First-principles data

TiSi2 (No. 141) by DFT-PBE -> unit cell volume (24 atoms) 344.2 Å³
BaPt2As2 (No. 139) by DFT-r2SCAN -> unit cell volume 218.7 Å³, number of formula units Z 2
Mo2S3Se (No. 156) by PET-OMAD-S+D3(BJ) (machine-learned potential) -> unit-cell volume 101.1 Å³, number of atoms in the cell 6
CsSCN (No. 62) by DFT-HSE06 -> volume of the conventional unit cell 449.6 Å³, number of atoms in the cell 16
tetragonal TlInTe2 (I4/mcm) by DFT-PBE -> conventional cell volume 555.0 Å³, number of formula units Z 4
GaAlN2 (No. 156) by DFT-PBE -> volume of the conventional unit cell 179.1 Å³, number of formula units Z 4, volume per atom 11.20 Å³
TiVSiGe (No. 6) by PET-MAD-S 1.6 (machine-learned potential) -> conventional cell volume (Z = 1) 57.56 Å³
Y2PdPt5 (No. 55) by DFT-r2SCAN -> unit cell volume 275.0 Å³, number of formula units Z 2
Sr2MnSnO6 (No. 87) by DFT-HSE06 -> unit cell volume 239.7 Å³, number of formula units Z 2
Nb3V2N5 (R-3m) by DFT-PBEsol -> volume of the conventional unit cell (hexagonal axes) 291.1 Å³, number of formula units Z 3, volume per atom 9.703 Å³
Sc6Co2NiPt3 (I4mm) by PET-OMat-S (machine-learned potential) -> unit-cell volume 403.6 Å³, number of formula units Z 2, volume per atom 16.82 Å³
Au2Cu3In (No. 187) by DFT (LDA) -> volume of the unit cell (6 atoms) 89.73 Å³, volume per atom 14.96 Å³
NaSrAu2Sb2 (P-3m1) by DFT-r2SCAN -> unit cell volume 167.1 Å³, number of atoms in the cell 6, volume per atom 27.85 Å³
Bi3Se4 (No. 166) by r²SCAN+D3(BJ) -> unit cell volume (hexagonal axes) 610.6 Å³, number of atoms in the cell 21, volume per atom 29.08 Å³
Heusler TiCo2Al by DFT-r2SCAN -> unit-cell volume 195.1 Å³, number of formula units Z 4
TaNbN (No. 129) by RPBE -> unit cell volume 80.88 Å³, number of formula units Z 2
Ba2Cd4InSi3 (P-4m2) by mBEEF -> volume of the unit cell 253.6 Å³, number of formula units Z 1, volume per atom 25.36 Å³
Cs(OF2)(PF6) (No. 2) by r²SCAN+rVV10 -> unit cell volume 327.6 Å³, number of atoms in the cell 22
antiperovskite Sc3BIn (No. 221) by MS2 -> conventional cell volume 102.8 Å³, number of formula units Z 1
BiCuOTe (No. 129) by r²SCAN+rVV10 -> volume of the conventional unit cell 153.7 Å³, number of atoms in the cell 8
NaSbO2 (C2/c) by MACE-MPA-0+D3(BJ) (machine-learned potential) (remark: doubtful: it relaxed to a cell whose proportions differ from the given one's by over 8%) -> unit cell volume (16 atoms) 241.7 Å³
KCr5S8 (No. 12) by DFT-r2SCAN -> volume of the conventional unit cell (28 atoms) 519.4 Å³, volume per atom 18.55 Å³
Au3Cd (No. 139) by DFT-PBE -> unit cell volume (16 atoms) 296.6 Å³
Mn2O(AsO4) (No. 15) by r²SCAN+U -> unit cell volume (Z = 4) 396.8 Å³